crystal	symmetry	functional	result
KNa2TlBr2Cl2	P2/m	DFT-r2SCAN	unit-cell volume (8 atoms) 233.3 Å³
InGa2AlSb3As	Amm2	DFT-PBEsol	cell volume (16 atoms) 458.1 Å³
magnesium zirconium trioxide (MgZrO₃)	R3c	SevenNet-0 (machine-learned potential)	cell volume V (hexagonal axes, 30 atoms) 358.2 Å³; volume per atom 11.94 Å³
TaV₂SnS₈	P2/m	rev-vdW-DF2	unit cell volume 233.5 Å³; number of atoms in the cell 12
Ge₂SnSe₂Te	I4/mmm	DFT-PBE	conventional cell volume (Z = 2) 324.5 Å³; volume per atom 27.04 Å³
BeAlVSiO₆	Pna2₁	r2SCAN+U	volume of the conventional unit cell 341.2 Å³; number of atoms in the cell 40
MgZn₃Cl₈	P1	DFT-PBEsol	unit cell volume (12 atoms) 313.5 Å³
tetrafluorobenzene (C₆H₂F₄)	P2₁/c	rVV10	unit cell volume (Z = 2) 261.5 Å³; volume per atom 10.90 Å³
L12 TiPt3	Pm-3m	DFT-PBEsol	unit cell volume (4 atoms) 59.30 Å³; volume per atom 14.82 Å³
YIn₃Cl₆	R3	DFT-PBE	cell volume (hexagonal axes) 1057 Å³; number of formula units Z 3; volume per atom 35.22 Å³
Zr₃AgAu₅Al₃	Imm2	r2SCAN+rVV10	cell volume V 429.5 Å³; number of formula units Z 2
IrAgGa6	P-6m2	DFT-PBEsol	conventional cell volume 137.5 Å³; number of atoms in the cell 8